DFT results

Q: What does r²SCAN+rVV10 give for C14H13N3O4S (P-1)?
A: The C 2p orbital occupancy per atom is 2.8, the DOS-weighted average of E − E_VBM over occupied C 2p states is -4.76 eV, the H 1s orbital occupancy per atom is 0.7, the DOS-weighted average of E − E_VBM over occupied H 1s states is -5.77 eV, the O 2p orbital occupancy per atom is 4.6 and the DOS-weighted average of E − E_VBM over occupied O 2p states is -3.75 eV.

Task: estimate the DFT-r2SCAN result for Sc5Cu2 (C2/c).
Answer: Sc 3d orbital occupancy per atom 1.9, Sc 3d-band center vs. EF (occupied states) -1.07 eV, Cu 3d orbital occupancy per atom 9.6 and Cu 3d-band center vs. EF (occupied states) -3.47 eV